First-principles data

[r2SCAN meta-GGA] K2ThC6Sb2 in P-3m1: volume of the conventional unit cell = 228.9 Å³, number of formula units Z = 1
[r2SCAN0] Cs3LuBr6 in No. 148: unit cell volume (hexagonal axes) = 1319 Å³, number of formula units Z = 3
[DFT-LDA] L12 MgAg3 in Pm-3m: cell volume V = 65.16 Å³, number of formula units Z = 1
[PBE+D3(BJ)] ordered SnSe1.25S0.75 in No. 8: volume of the conventional unit cell (24 atoms) = 587.1 Å³
[HSE06 hybrid DFT] Y2Sc3GaN6 in No. 12: volume of the conventional unit cell = 291.9 Å³, number of formula units Z = 2
[GGA-PBEsol] Hf2NbFe4Ge4 in Immm: unit cell volume = 314.7 Å³, number of formula units Z = 2
[r2SCAN+SOC] ordered Hf0.5Zr0.5TiSi in No. 8: unit cell volume (12 atoms) = 207.2 Å³, volume per atom = 17.26 Å³
[rev-vdW-DF2] ordered CdS0.5Se0.25Te0.25 in No. 99 (remark: doubtful): cell volume (8 atoms) = 194.1 Å³